DFT results

TbNi(SO4)(OH)3 (space group Pnma) was studied in r2SCAN+U (remark: 4f moments left out), where its largest local moment equals 1.71 μ_B, its net magnetization equals 0.00 T and its energy by which FM order is favored over the best competing order equals -7 meV per magnetic atom.
Ca₂La₇Ni₃N₉ (space group C2/m) was studied in r2SCAN, where its largest local moment equals 0.58 μ_B, its net magnetization equals 0.07 T, its spin polarization ratio at the Fermi energy (absolute value) equals 83 % and its energy by which FM order is favored over the best competing order equals 4 meV per magnetic atom.